Calculated properties

Compound  Symmetry  Method  Result
NaAlF4  P2/c  r2SCAN  unit cell volume 138.5 Å³; number of atoms in the cell 12
MgBe2H6  I-42d  r2SCAN  unit cell volume 371.5 Å³; number of atoms in the cell 36
WAu3  Pmmn  EAM (force field)  unit cell volume (8 atoms) 140.1 Å³; volume per atom 17.51 Å³
Nd5Sb4Te  I4/m  r²SCAN+rVV10  unit cell volume (Z = 2) 644.4 Å³; volume per atom 32.22 Å³